First-principles data

When FeCo4 (R-3m, #166) is calculated with optB88-vdW, the net moment per formula unit is 9.33 μB. When HoZrO3 (Pnma, #62) is calculated with DFT (r2SCAN) (remark: 4f moments left out), the net moment per formula unit is 0.00 μB. We ran PBE+D3 on EuCd2P2 (P-3m1, #164) and found that its net moment per formula unit is 7.0 μB. When Ag2GaAlTe4 (I-4, #82) is calculated with hybrid DFT (HSE06), the net moment per formula unit is 0.00 μB. We ran DFT (r2SCAN) on MgHfH4 (P4/mmm) and found that its net moment per formula unit is 0.00 μB. We ran HSE06+D3 on MgBe2N2 (R-3m, #166) and found that its net moment per formula unit is 0.00 μB. When LaNi4Al (Cmmm, #65) is calculated with DFT (r2SCAN), the net moment per formula unit is 0.00 μB. We ran r2SCAN+U on magnesium manganese orthosilicate olivine and found that its net moment per formula unit is 0.00 μB. When KNaTi2O5 (Cm) is calculated with r2SCAN+rVV10, the net moment per formula unit is 0.00 μB. When Mg4Sc2Zr3N9 (Immm, #71) is calculated with DFT (r2SCAN) (remark: the magnetic order is undecided), the net moment per formula unit is 0.00 μB. We ran DFT (PBEsol) on CoAgAl2 (P4/mmm, #123) (remark: other calculations of this phase find no net moment) and found that its net moment per formula unit is 0.52 μB. We ran DFT (r2SCAN) on MoIrSi (Pnma, #62) and found that its net moment per formula unit is 0.00 μB. When Ba2TiSiP4 (C2/c) is calculated with DFT (r2SCAN), the net moment per formula unit is 0.00 μB. We ran DFT (r2SCAN) on LiScSe2 (R-3m, #166) and found that its net moment per formula unit is 0.00 μB. We ran DFT (r2SCAN) on NpGa6 (I4/mcm) and found that its net moment per formula unit is 0.00 μB. We ran DFT (r2SCAN) on Ba5Nb2O10 (Pm, #6) and found that its net moment per formula unit is 0.00 μB.